Calculated properties

When FePdPt6 (space group Fm-3m, cubic) is calculated with DFT (r2SCAN), the G is 75 GPa and the modulus of elasticity in tension is 204 GPa.
When V3TiC2Ge2 (space group P3m1) is calculated with PET-OMat-S (machine-learned potential), the elastic stiffness coefficient c44 is 139.0 GPa, the isotropic Poisson ratio (VRH) is 0.239, the longitudinal sound speed in the polycrystalline material is 7.125 km s⁻¹, the aggregate shear-wave velocity V_S is 4.171 km s⁻¹ and the Debye characteristic temperature from elastic data is 597.6 K.
We ran DFT (r2SCAN) on Na3PtIn3O8 (space group R-3m, rhombohedral) and found that its E_hull is 1 meV atom⁻¹, its cohesion energy is 4.25 eV per atom, its mass density is 6.30 g cm⁻³ and its formation energy per atom including spin-orbit coupling is -1.668 eV per atom.
When Ba2MgCd3As4 (space group P-4m2, tetragonal) is calculated with HSE06+D3, the volume is 25 Å3/atom.
When Sc5Ag4Ga (space group P4/mmm, tetragonal) is calculated with DFT (r2SCAN), the real permittivity ε′ at 633 nm is -2.7 and the imaginary dielectric function ε_2(633 nm) is 10.
We ran DFT (r2SCAN) on CsTlSO4 (space group Cmcm, orthorhombic) and found that its nearest-neighbour S–O distance is 1.48 angstrom, its nearest-neighbour Tl–O distance is 2.89 angstrom and its nearest-neighbour Cs–O distance is 3.05 angstrom.
When MoSnS2Se2 (space group Pm) is calculated with rev-vdW-DF2, the lowest optical-branch frequency at the BZ center (negative for an imaginary mode) is 68.05 cm⁻¹.
When Sc2Se2S (space group C2/m, monoclinic) (calculated at 300 K) is calculated with DFT (r2SCAN), the κ_L along a is 4.5 W/(m·K), the b-axis lattice thermal conductivity is 4.4 W/(m·K) and the κ_ph ∥ c is 3.9 W/(m·K).
When Ge2VI6 (space group C2/m) is calculated with r2SCAN+U+rVV10, the per-atom electron population of the occupied Ge(4s) states is 2.0, the normalized first moment of the occupied Ge 4s projected density of states about the VBM is -7.00 eV, the per-atom electron population of the occupied Ge(4p) states is 1.9, the per-atom electron population of the occupied V(3d) states is 3.7, the normalized first moment of the occupied V 3d projected density of states about the VBM is -1.26 eV and the per-atom electron population of the occupied I(5p) states is 5.2.
When NaErO2 (space group R-3m, rhombohedral) is calculated with DFT (r2SCAN), the frequency ω of the strongest infrared-active mode is 269 cm⁻¹, the highest infrared intensity among the vibrational modes is 1839 km/mol, the total IR intensity is 2348 km/mol and the highest polar longitudinal optical phonon frequency is 563 cm⁻¹.
When Mn3CrO8 (space group P63mc, hexagonal) is calculated with r2SCAN+U (remark: without LO-TO splitting), the highest-frequency Γ mode without LO–TO splitting is 715 cm⁻¹.
We ran PET-OMat-S (machine-learned potential) on V2Co (space group Fmmm) (remark: doubtful: it relaxed to a cell whose proportions differ from the given one's by over 8%) and found that its bulk modulus B is 190 GPa.